Simulation summary

MgNi3Zn2 in No. 123 by r²SCAN => mean Bader basin volume (Mg) 5.4 Å³, mean Bader basin volume (Ni) 15.2 Å³, mean Bader basin volume (Zn) 11.3 Å³
Hf4SiTe5 in No. 12 by r²SCAN+rVV10 => mean Bader basin volume (Hf) 14.9 Å³, mean Bader basin volume (Si) 25.3 Å³, mean Bader basin volume (Te) 35.9 Å³
EuPdIn2 in No. 63 by r²SCAN => mean Bader basin volume (Eu) 21.0 Å³, mean Bader basin volume (Pd) 23.4 Å³, mean Bader basin volume (In) 24.9 Å³